Computed values

Compound & Symmetry & Theory & Remark & Formation energy per atom [eV per atom] & measured \\
\hline
Cs$_2$IBr$_3$F$_2$ & I4mm & PET-MAD-S 1.6 (machine-learned potential) & - & -1.6 & - \\
ordered Ba$_{0.5}$Sr$_{0.5}$Zn & Pmc2$_1$ & DFT-r2SCAN & - & -0.2 & - \\
La$_2$Au$_{12}$Ga$_7$ & P-6 & DFT-r2SCAN & - & -0.4 & - \\
ScNbAl4 & F-43m & DFT-HSE06 & - & -0.5 & - \\
MgHgSn2As2P2 & C2 & SCAN & doubtful: it includes the strain energy of another functional's geometry & -0.2 & - \\
RhLa$_7$Cl$_{12}$ & R$\bar{3}$, rhombohedral & r²SCAN+rVV10 & - & -2.3 & - \\
Ca3AgIn2 & P4/mmm & vdW-DF3-opt2 & doubtful: it includes the strain energy of another functional's geometry & -0.5 & - \\
LiGaO$_2$ & I-42d & RPA@r²SCAN & - & -2.3 & - \\
NaTl$_3$Cl$_6$ & P2$_1$/c & r²SCAN+rVV10 & - & -1.3 & - \\
Cs$_2$SnF$_2$Br$_4$ & C2/m & DFT-PBEsol & - & -1.9 & - \\
SrCuTe$_2$ & Cmcm & DFT-HSE06 & doubtful: it includes the strain energy of another functional's geometry & -0.9 & - \\
Zn$_7$S$_3$Te$_4$ & Imm2 & DFT-r2SCAN & - & -0.7 & - \\
AgNbS$_3$ & P3$_1$ & DFT-r2SCAN & - & -0.8 & - \\
Ba$_3$PdP$_4$ & Immm & r²SCAN+rVV10 & - & -1.1 & - \\
CoHf$_2$Se$_6$ & P-31m & r²SCAN+rVV10 & - & -1.0 & - \\
MoPtNi$_2$ & Pmm2 & GAM & - & 0.0 & - \\
AuIn & P63/mmc & SevenNet-0 (machine-learned potential) & - & -0.3 & AuIn (phase not stated): formation enthalpy -10.8 kcal/mol (298.15 K) \\
VRe$_8$ & I4/mmm & DFT-r2SCAN & doubtful: it includes the strain energy of another functional's geometry & 0.1 & - \\
BaSnBi & Immm & r²SCAN+rVV10 & - & -0.7 & - \\
Sr$_2$TaVO$_6$ & I4/m & r²SCAN+U & - & -3.2 & - \\
Cu3As4O6F6 & I23 & r²SCAN+U & - & -1.6 & - \\
YSc$_4$Zr & Amm2 & DFT-r2SCAN & - & 0.0 & - \\
Hg$_2$SIBr & C2/m & r²SCAN+rVV10 & - & -0.3 & - \\
Zr$_2$Ir$_3$Si & R-3m & DFT-r2SCAN & - & -1.0 & - \\
Tl4Pm3YS8 & R-3m & r²SCAN+rVV10 & - & -1.7 & - \\
Mg$_6$IrPt$_5$ & P2/m & DFT-r2SCAN & - & -0.8 & - \\
SrAu$_2$Al$_3$ & C2/m & DFT-r2SCAN & - & -0.6 & - \\
Ca$_6$Ag$_5$Ge & Cmmm & DFT-r2SCAN & - & -0.4 & - \\
MgSc2Se4 & I-4 & optPBE-vdW & - & -1.4 & - \\
Ba$_3$P$_3$O$_{10}$Cl & Pca2$_1$ & BLYP & - & -2.7 & - \\
MnFeCo$_2$Ga$_4$ & C2/m & DFT-r2SCAN & - & -0.1 & - \\
Pd$_3$CuIn$_2$ & P4/mmm & DFT-PBEsol & - & -0.4 & - \\